Simulation summary

Q: What does r²SCAN give for BaIn2Si2 (space group Cmcm)?
A: The ΔE_hull is 64 meV/atom, the cohesive energy per atom is 3.56 eV atom⁻¹, the DOS at the Fermi level is 0.19 per eV per atom, the γ_band is 2.20 mJ/(mol K²) and the density ρ is 5.14 g/cc.